Cmcm InVO4(010) on Fd-3m Si(111)
functional: r2SCAN+rVV10 with HSE06 band edges
valence offset (film less substrate): -2.50 eV
conduction offset (film less substrate): 1.03 eV